DFT-r2SCAN predicts that NpPu2F8 [C2/m] has a local magnetic moment on Np of 3.52 Bohr magnetons and a local magnetic moment on Pu of 4.84 Bohr magnetons.
DFT-r2SCAN predicts that HfCu9In2 [R-3m] has a V_zz at the Hf nucleus of 16.6 ×10²¹ V/m², a quadrupole asymmetry parameter for hafnium of 0.00, a Hf quadrupolar coupling constant C_Q (absolute value) of 1353 MHz, a highest nuclear quadrupole resonance frequency of hafnium of 290 MHz, a V_zz at the In nucleus of -0.75 ×10²¹ V/m² and a quadrupole asymmetry parameter for indium of 0.00.
r2SCAN+rVV10 gives monoclinic Tl₂PrNdS₄ [P2/m, No. 10] an average net Bader charge per Tl atom of 0.61 e, an average net Bader charge per Pr atom of 1.95 e, an average net Bader charge per Nd atom of 1.94 e and an average net Bader charge per S atom of -1.28 e.
DFT-r2SCAN gives tetragonal Ni₇Be₄Zn₂Si [P4/mmm, No. 123] a r2SCAN electron-phonon resistivity at 300 K in the lowest-resistivity direction of 7.75 micro-ohm cm, a ratio of the largest to the smallest principal resistivity calculated with r2SCAN of 1.25, a phonon-limited electrical resistivity at 77 K from the Ziman formula of 0.94 micro-ohm cm, a temperature coefficient of the phonon-limited resistivity at 300 K in r2SCAN of 0.402 % per K, a r2SCAN Drude scattering time τ at 300 K of 22.7 fs and a ħω_p (r²SCAN) of 5.10 eV.
DFT-r2SCAN gives NbPt3 [Pmmn] an RMS atomic displacement (Nb, a axis, 298 K) of 0.061 Å, a √⟨u_b²⟩ of Nb at 298 K of 0.060 Å, a root mean square atomic displacement (Nb, ∥ c, 298 K) of 0.060 Å, an RMS atomic displacement (Pt, a axis, 298 K) of 0.067 Å, a √⟨u_b²⟩ of Pt at 298 K of 0.061 Å and a root mean square atomic displacement (Pt, ∥ c, 298 K) of 0.062 Å.
r2SCAN+rVV10 gives orthorhombic Cs₅BiO₄F₂ [Amm2, No. 38] a number of electrons in occupied 2p states per O atom of 5.1, a barycentre of the filled part of the O 2p band referenced to the valence band edge E_v of -0.79 eV, a number of electrons in occupied 2p states per F atom of 5.8 and a barycentre of the filled part of the F 2p band referenced to the valence band edge E_v of -1.60 eV.
DFT-r2SCAN predicts that Ra2LuSbO6 [Fm-3m] has a V_zz at the Ra nucleus of 0.00 ×10²¹ V/m², a V_zz at the Lu nucleus of 0.00 ×10²¹ V/m², a V_zz at the Sb nucleus of 0.00 ×10²¹ V/m², a V_zz at the O nucleus of 8.10 ×10²¹ V/m², a quadrupole asymmetry parameter for oxygen of 0.00 and an O quadrupolar coupling constant C_Q (absolute value) of 5.01 MHz.
HSE06 + spin-orbit coupling predicts that free carriers (electrons) in triclinic C₄H₁₈Cl₆Hg₃N₂O₂S₂ [P1̄, No. 2] has a Seebeck coefficient α for a doping density of 1e+18/cm³ at 600 K of -613 μV/K, a Seebeck coefficient α for a doping density of 1e+19/cm³ at 600 K of -415 μV/K, a Seebeck coefficient α for a doping density of 1e+20/cm³ at 600 K of -222 μV/K and a Seebeck coefficient α for a doping density of 1e+21/cm³ at 600 K of -52 μV/K.
DFT-r2SCAN predicts that cubic Nb₂VW [Fm3̄m, No. 225] has a cell volume per atom of 16.6 Å³/atom.
DFT-r2SCAN gives rhombohedral Ag₂BiSnSe₄ [R3m, No. 160] a plasma energy ħω_p of 2.69 eV, a Fermi velocity v_F (rms) of 3.89 ×10⁵ m/s, a bulk resistivity × electron mean free path of 28.3 ×10⁻¹⁶ Ω m², a plasma frequency along the direction where it is lowest of 2.43 eV, a largest principal plasma frequency of 2.82 eV and a product of resistivity and electron mean free path along the most favourable axis of 26.9 ×10⁻¹⁶ Ω m².
DFT-PBEsol predicts that tetragonal SrMgTiPt₂ [I4̄m2, No. 119] has a frequency of the lowest Γ-point optical mode (negative values denote imaginary frequencies) of 96.39 cm^-1, a phonon resistivity ρ_ph perpendicular to c at T = 300 K of 49.52 micro-ohm cm, a c-axis resistivity due to electron-phonon scattering at 300 K of 69.30 micro-ohm cm, a λ_e-ph of 0.346 and an electronic MFP λ_e (T = 300 K) of 3.916 nm.
DFT-r2SCAN gives monoclinic Mg₅ZnO₆(131) [C2/m, No. 12] a specific surface energy of 1.05 J m⁻².
r2SCAN+rVV10 predicts that monoclinic Sr₂ZnSnN [P2₁/m, No. 11] has a wavelength of the reflectance dip of 460 nm and a reflectance at the dip minimum of 34 %.
DFT-r2SCAN predicts that cubic ordered Sr₀.₁₂₅Ca₀.₈₇₅ [Fm3̄m, No. 225] has an average Bader volume of Sr of 32.3 Å³ and an average Bader volume of Ca of 44.9 Å³.
DFT-r2SCAN gives tetragonal MgNi₂Al [P4/mmm, No. 123] a bulk modulus B_0 of 135 GPa.
DFT-r2SCAN gives orthorhombic Ba₄Ir₃O₁₀ [Cmce, No. 64] a bulk modulus B_0 of 108 GPa.